crystal & symmetry & functional & result \\
\hline
Hf2Ti2N3 & C2/m & DFT-r2SCAN & absorptive part of the interband relative permittivity at 0.5 eV 68; absorptive part of the interband relative permittivity at 0.75 eV 39; absorptive part of the interband relative permittivity at 1 eV 32; absorptive part of the interband relative permittivity at 1.25 eV 21; absorptive part of the interband relative permittivity at 1.5 eV 19; absorptive part of the interband relative permittivity at 2 eV 16 \\
Ba2AgZn4In3 & P-4m2 & DFT-r2SCAN & absorptive part of the interband relative permittivity at 0.5 eV 73; absorptive part of the interband relative permittivity at 0.75 eV 44; absorptive part of the interband relative permittivity at 1 eV 34; absorptive part of the interband relative permittivity at 1.25 eV 22; absorptive part of the interband relative permittivity at 1.5 eV 20; absorptive part of the interband relative permittivity at 2 eV 19 \\
YCu9Sn2 & P4/mbm & DFT-r2SCAN & absorptive part of the interband relative permittivity at 3 eV 12; absorptive part of the interband relative permittivity at 5 eV 7.4 \\
GdAg6O8Cl & Fm-3m & DFT-r2SCAN & absorptive part of the interband relative permittivity at 3 eV 6.1; absorptive part of the interband relative permittivity at 5 eV 2.0 \\
La2Zn & C2/m & DFT-r2SCAN & absorptive part of the interband relative permittivity at 3 eV 6.1; absorptive part of the interband relative permittivity at 5 eV 4.5 \\
BaMg9Rh2 & I41/amd & DFT-r2SCAN & absorptive part of the interband relative permittivity at 0.5 eV 132; absorptive part of the interband relative permittivity at 0.75 eV 62; absorptive part of the interband relative permittivity at 1 eV 37; absorptive part of the interband relative permittivity at 1.25 eV 26; absorptive part of the interband relative permittivity at 1.5 eV 21; absorptive part of the interband relative permittivity at 2 eV 14 \\
SrPtGa2 & Cmcm & DFT-r2SCAN & absorptive part of the interband relative permittivity at 0.5 eV 40; absorptive part of the interband relative permittivity at 0.75 eV 31; absorptive part of the interband relative permittivity at 1 eV 32; absorptive part of the interband relative permittivity at 1.25 eV 28; absorptive part of the interband relative permittivity at 1.5 eV 22; absorptive part of the interband relative permittivity at 2 eV 16 \\
Y3GeS2 & Immm & DFT-r2SCAN & absorptive part of the interband relative permittivity at 3 eV 7.9; absorptive part of the interband relative permittivity at 5 eV 5.9 \\
Ca2YAgAu2In3 & Amm2 & DFT-r2SCAN & absorptive part of the interband relative permittivity at 3 eV 13; absorptive part of the interband relative permittivity at 5 eV 4.4 \\
La2Cu2Al & C2/c & DFT-r2SCAN & absorptive part of the interband relative permittivity at 0.5 eV 86; absorptive part of the interband relative permittivity at 0.75 eV 51; absorptive part of the interband relative permittivity at 1 eV 46; absorptive part of the interband relative permittivity at 1.25 eV 38; absorptive part of the interband relative permittivity at 1.5 eV 30; absorptive part of the interband relative permittivity at 2 eV 19 \\
SnAs2Po4 & R-3m & r2SCAN+rVV10 & absorptive part of the interband relative permittivity at 3 eV 4.8; absorptive part of the interband relative permittivity at 5 eV 2.1 \\
H-phase Ti2CS & - & DFT-r2SCAN & absorptive part of the interband relative permittivity at 3 eV 9.7; absorptive part of the interband relative permittivity at 5 eV 13 \\
Sn2P & Cmcm & DFT-r2SCAN & absorptive part of the interband relative permittivity at 3 eV 13; absorptive part of the interband relative permittivity at 5 eV 4.6 \\
La2Pd2Ge3 & Cmcm & DFT-r2SCAN & absorptive part of the interband relative permittivity at 0.5 eV 37; absorptive part of the interband relative permittivity at 0.75 eV 28; absorptive part of the interband relative permittivity at 1 eV 27; absorptive part of the interband relative permittivity at 1.25 eV 25; absorptive part of the interband relative permittivity at 1.5 eV 15; absorptive part of the interband relative permittivity at 2 eV 19 \\
ordered CaCu2Sn0.5Ge1.5 & P-4m2 & DFT-r2SCAN & absorptive part of the interband relative permittivity at 0.5 eV 57; absorptive part of the interband relative permittivity at 0.75 eV 30; absorptive part of the interband relative permittivity at 1 eV 18; absorptive part of the interband relative permittivity at 1.25 eV 18; absorptive part of the interband relative permittivity at 1.5 eV 19; absorptive part of the interband relative permittivity at 2 eV 7.6 \\
Hf2MnPd & P4/mmm & DFT-r2SCAN & absorptive part of the interband relative permittivity at 0.5 eV 43; absorptive part of the interband relative permittivity at 0.75 eV 29; absorptive part of the interband relative permittivity at 1 eV 18; absorptive part of the interband relative permittivity at 1.25 eV 19; absorptive part of the interband relative permittivity at 1.5 eV 20; absorptive part of the interband relative permittivity at 2 eV 20 \\